Calculated properties

Compound	Symmetry	System	Theory	Remark	Result
Mg5ZnO6	C2/m	Zn vacancy	r2SCAN with HSE06 band edges	further charges may be stable	(−/2−) thermodynamic transition level above the valence band edge 1.48 eV; (−/2−) thermodynamic transition level below the conduction band edge 4.02 eV
VBiO₅	C2/c, #15	keeping the VSbO₅ lattice	HISS	-	calculated direct gap Eg,dir 3.607 eV
C₈H₉NO₃	P2₁, #4	-	HSE06 hybrid DFT	-	calculated band-gap energy 3.40 eV
ordered Mg₀.₈Hg₀.₂S	R3m, #160	Mg vacancy, Wyckoff position 3a (0, 0, 0)	r2SCAN with HSE06 band edges	-	emission bandwidth at 300 K for electron capture by a center of charge -1 0.46 eV
Tl₂SrZnF₆	C2/m, #12	-	r2SCAN meta-GGA	-	calculated Eg^dir (with SOC) 4.32 eV
Fm-3m Ag(100) on F-43m ZrCoBi(100)	-	-	r2SCAN+rVV10	this method failed a lab check: work of separation	work of separation 1.92 J/m2
LaScGa₆	P4/mmm, #123	Hg-for-Ga substitution (next to 8 Ga and 4 La), sublattice concentration 1/24	r2SCAN+SOC	-	substitution energy E_sub 0.16 eV
Si₂CGe	Fmm2, #42	uniaxially strained by -2.4% along [001]	DFT-LDA	-	lowest q = 0 optical phonon frequency ν_opt (minus sign if imaginary) 149.4 cm^-1
TaWMo₂C₄	P3m1, #156	-	HSE06 hybrid DFT	-	calculated band-gap energy 0.00 eV
Rb2TiBr6	Fm-3m	electrons	HSE06 + spin-orbit coupling	-	maximum power factor divided by relaxation time at 300 K 21 ×10¹⁰ W/(m K² s); maximum power factor divided by relaxation time at 600 K 28 ×10¹⁰ W/(m K² s); maximum power factor divided by relaxation time at 900 K 27 ×10¹⁰ W/(m K² s)
gold difluoride (AuF₂)	Cmce, #64	-	r2SCAN+D3(BJ)	-	volume per atom 15.1 A^3/atom
CeAgCl₆	C2/m, #12	-	r2SCAN+rVV10	-	Ag 4d PDOS per atom integrated over occupied states 9.5; occupied Ag 4d band center relative to the valence band maximum -3.40 eV; Ce 5d PDOS per atom integrated over occupied states 2.0; Ce 4f PDOS per atom integrated over occupied states 1.0; occupied Ce 4f band center relative to the valence band maximum -1.28 eV; Cl 3p PDOS per atom integrated over occupied states 5.3